crystal  symmetry  functional  result
Ti$_{2}$KF$_{6}$  P4/nmm  r2SCAN meta-GGA  volume of the conventional unit cell (18 atoms) 268.6 Å³
Nb$_{2}$Se  C2/m  DFT (PBEsol)  volume of the conventional unit cell 436.0 Å³; number of formula units Z 8